At the DFT (r2SCAN) level, a (10-12) slab of Al2YbGe2 (space group P-3m1) (Ge-terminated, with Al beneath) shows an outward shift δz of outer Ge atoms with respect to mid-slab of 0.01 Å.

According to DFT-PBEsol, CoPtPdNi (space group I-4m2) has an average DOS within approximately ±0.2 eV of the Fermi level of 1.246 states/eV per atom, a mean carrier speed at the Fermi energy of 2.846 10⁵ m/s, a spin polarisation near the Fermi level of -62.64 %, a Voigt–Reuss–Hill shear modulus of 106.2 GPa, a Young's modulus (Voigt–Reuss–Hill average) of 276.6 GPa and a second-order elastic constant C11 of 331.1 GPa.

According to DFT (r2SCAN), Nb3ZrC4 (space group R-3m) has an imaginary dielectric function ε2 (interband only) at 0.5 eV of 94, an imaginary dielectric function ε2 (interband only) at 0.75 eV of 28, an imaginary dielectric function ε2 (interband only) at 1 eV of 17, an imaginary dielectric function ε2 (interband only) at 1.25 eV of 14, an imaginary dielectric function ε2 (interband only) at 1.5 eV of 12 and an imaginary dielectric function ε2 (interband only) at 2 eV of 8.5.

At the DFT (r2SCAN) level, Sn2Pd4Mg (space group R-3m) shows a Mg-site Vzz of -0.18 ×10²¹ V/m², a Mg quadrupolar asymmetry parameter ηQ of 0.00, a size of the Mg NMR quadrupolar coupling CQ of 0.849 MHz, a highest Mg NQR frequency of 0.255 MHz, a Sn-site Vzz of 1.36 ×10²¹ V/m² and a Sn quadrupolar asymmetry parameter ηQ of 0.00.

According to r2SCAN+rVV10 with HSE06 band edges, As-site Cr in As2SO6 (space group P2_12_12) (optimal growth conditions for forming the defect) has a ΔEf(q = -3) with the Fermi energy at the VBM of 15.05 eV.

At the r2SCAN shifted to the HSE06 gap level, PbK2O2 (space group P-1) shows a long-wavelength refractive index of 1.94, an optical dielectric constant of 3.76, an index of refraction at 589 nm of 2.05, a Δn (long-wavelength limit) of 0.074, a Δn at 589 nm of 0.096 and a direct-transition absorption onset at α = 1 × 10⁴ cm⁻¹ of 3.12 eV.

At the OFR2 level, HfZrSSe3 (space group Pm) shows a harmonic mean of the directional hole effective masses of 0.420 mₑ and a median energy of optical transitions of 3.011 eV.

At the DFT (r2SCAN) level, Hf2TeSe (space group P-6m2) shows an average DOS within approximately ±0.2 eV of the Fermi level of 0.296 states/eV per atom and a mean carrier speed at the Fermi energy of 4.390 10⁵ m/s.

According to DFT (r2SCAN), Zn4Ag (space group Immm) has a mean atomic volume of 15 A^3/atom.

According to r2SCAN+U, Mn2S3O12 (space group R-3) has a vibrational free energy F_vib at T = 50 K of 94 meV per atom, a vibrational free energy F_vib at T = 100 K of 93 meV per atom, a vibrational free energy F_vib at T = 200 K of 85 meV per atom, a vibrational free energy F_vib at T = 298 K of 71 meV per atom, a vibrational free energy F_vib at T = 600 K of -2 meV per atom and a vibrational free energy F_vib at T = 1000 K of -150 meV per atom.

At the DFT-PBEsol level, Ga3LiSc2 (space group P3m1) shows a bulk modulus B of 75 GPa.

At the r2SCAN+rVV10 with HSE06 band edges level, As-site Sn in Sr3Si2As4 (space group C2/c) (Wyckoff site 8f, x = 0.25, y = 0.2, z = 0.28, optimal growth conditions for forming this defect) shows a formation energy for EF in the middle of the band gap of 1.32 eV.